DFT results

Within r2SCAN+U, Ba₂MnTiO₆ [Fm-3m] is found to have a largest spin magnetic moment in an atom-centered sphere of 2.64 μB.
Within r2SCAN+U, SrCaMn₂O₆ [I-42m] is found to have a largest spin magnetic moment in an atom-centered sphere of 2.52 μB, a mean spin-splitting energy over the uppermost 1 eV of the occupied bands of 0.020 eV, an average spin splitting in the lowest 1 eV of unoccupied states of 0.011 eV and a min E(other magnetic orders) − min E(altermagnetic orders) of 1.9 meV per magnetic atom.
Within r2SCAN+U, fairfieldite (Ca₂Mn(PO₄)₂·2H₂O) is found to have a largest spin magnetic moment in an atom-centered sphere of 4.27 μB.
Hf₄V₂In₅ [P2/m] was studied in r²SCAN, where its largest spin magnetic moment in an atom-centered sphere equals 1.71 μB.
Sc₅Fe₂Te₂ [Cmcm] was studied in r²SCAN, where its largest spin magnetic moment in an atom-centered sphere equals 2.12 μB.
Within r2SCAN+U, CuPd₃O₆ [Cmmm] is found to have a largest spin magnetic moment in an atom-centered sphere of 0.70 μB.
Within r²SCAN, Sr₂Ir₃O₈ [C2/m] is found to have a largest spin magnetic moment in an atom-centered sphere of 0.40 μB.
BaVSi₂O₇ [Cmcm] was studied in r2SCAN+U, where its largest spin magnetic moment in an atom-centered sphere equals 0.71 μB.
Within r²SCAN, CoNiP₂ [Pmc2₁] is found to have a largest spin magnetic moment in an atom-centered sphere of 0.34 μB.
6H-BaFeO₃ was studied in r2SCAN+U, where its largest spin magnetic moment in an atom-centered sphere equals 3.80 μB, its mean spin-splitting energy over the uppermost 1 eV of the occupied bands equals 0.014 eV, its average spin splitting in the lowest 1 eV of unoccupied states equals 0.008 eV, its largest transport spin polarization equals 0.0 % and its min E(other magnetic orders) − min E(altermagnetic orders) equals 0.2 meV per magnetic atom.
Na3Sr2WO6 [C2/m] was studied in r2SCAN+U, where its largest spin magnetic moment in an atom-centered sphere equals 0.44 μB.
GdCuO₃ [R-3c] was studied in r²SCAN, where its largest spin magnetic moment in an atom-centered sphere equals 6.86 μB, its mean spin-splitting energy over the uppermost 1 eV of the occupied bands equals 0.019 eV and its average spin splitting in the lowest 1 eV of unoccupied states equals 0.012 eV.
Rb₂NiPd₂O₆ [C2/m] was studied in r2SCAN+U, where its largest spin magnetic moment in an atom-centered sphere equals 1.69 μB.
YScIn2 [Cmmm] was studied in r²SCAN, where its largest spin magnetic moment in an atom-centered sphere equals 0.42 μB.
Ba₃Hf₂MoO₉ [C2/m] was studied in r2SCAN+U, where its largest spin magnetic moment in an atom-centered sphere equals 1.09 μB.
VIr₆Al₅ [Immm] was studied in r²SCAN, where its largest spin magnetic moment in an atom-centered sphere equals 1.78 μB.
Within r²SCAN, SrCa₂Rh₃O₈ [R3m] is found to have a largest spin magnetic moment in an atom-centered sphere of 0.18 μB.
Within r²SCAN, ScIr₂O₆ [P-31m] is found to have a largest spin magnetic moment in an atom-centered sphere of 0.62 μB.
NiGaO₃ [P-1] was studied in r2SCAN+U, where its largest spin magnetic moment in an atom-centered sphere equals 1.03 μB.
Within r2SCAN+U, SrCo₂(HAsO₄)(AsO₄)(OH)·H₂O [P2₁/c] is found to have a largest spin magnetic moment in an atom-centered sphere of 2.63 μB, a mean spin-splitting energy over the uppermost 1 eV of the occupied bands of 0.004 eV, an average spin splitting in the lowest 1 eV of unoccupied states of 0.009 eV and a min E(other magnetic orders) − min E(altermagnetic orders) of 0.0 meV per magnetic atom.
Within r2SCAN+U+rVV10, CsLiFe₂I₈ [P-3] is found to have a largest spin magnetic moment in an atom-centered sphere of 3.82 μB.
gillespite-type SrCrSi₄O₁₀ was studied in r2SCAN+U, where its largest spin magnetic moment in an atom-centered sphere equals 3.01 μB and its min E(other magnetic orders) − min E(altermagnetic orders) equals -0.1 meV per magnetic atom.
V6Zn7 [R-3m] was studied in r²SCAN, where its largest spin magnetic moment in an atom-centered sphere equals 2.16 μB.
Within r²SCAN, Co₂RuInC [P4/mmm] is found to have a largest spin magnetic moment in an atom-centered sphere of 1.24 μB and a min E(other magnetic orders) − min E(altermagnetic orders) of -191 meV per magnetic atom.
Within r2SCAN+U, Na₂MnGeO₄ [Pc] is found to have a largest spin magnetic moment in an atom-centered sphere of 4.04 μB and a min E(other magnetic orders) − min E(altermagnetic orders) of -0.8 meV per magnetic atom.
Within r²SCAN, HfV₂Ni₄As₄ [Pm] is found to have a largest spin magnetic moment in an atom-centered sphere of 1.76 μB.
Within r²SCAN, double perovskite LiLa₂ReO₆ is found to have a largest spin magnetic moment in an atom-centered sphere of 0.85 μB and a min E(other magnetic orders) − min E(altermagnetic orders) of -10 meV per magnetic atom.
Within r²SCAN, Na₃LiRuO₅ [P-1] is found to have a largest spin magnetic moment in an atom-centered sphere of 0.96 μB.
CoAlF₅ [C2/m] was studied in r2SCAN+U, where its largest spin magnetic moment in an atom-centered sphere equals 2.61 μB.
KTl₂RuCl₆ [Pmmn] was studied in r2SCAN+rVV10, where its largest spin magnetic moment in an atom-centered sphere equals 0.71 μB.
Within r2SCAN+U+rVV10, CsFeH3CP2O10 [P21/c] is found to have a largest spin magnetic moment in an atom-centered sphere of 4.01 μB and a min E(other magnetic orders) − min E(altermagnetic orders) of -12 meV per magnetic atom.
Within r²SCAN, CmPo₂O₅Br [I4/mmm] is found to have a largest spin magnetic moment in an atom-centered sphere of 6.65 μB.